Simulation summary

Crystal  Space group  Theory  Remark  Result
HfMo2TiO8  P2/m  PBEsol+U  another spin order may be lower  net moment 4.00 μB/formula unit
L12 Tl3U  -  r2SCAN  -  total magnetic moment per formula unit 0.00 μB
Mo2CrO8  P-3m1  rev-vdW-DF2  another spin order may be lower  magnetic moment 2.00 μB per formula unit
Cs2HfCl6  Fm-3m  HSEsol  -  total magnetic moment 0.00 μB per formula unit
Sn7Co2La3  Cmmm  r2SCAN  -  total spin moment 1.40 μB per formula unit
AgAuMn  I4mm  PBEsol  -  net magnetic moment 3.99 μB per formula unit
Cs5I4Br  P4/mmm  r2SCAN+rVV10  -  net moment 0.00 μB per formula unit
CrRu2TaN4  R3m  HSE06  another spin order may be lower  net magnetic moment per formula unit 3.00 μB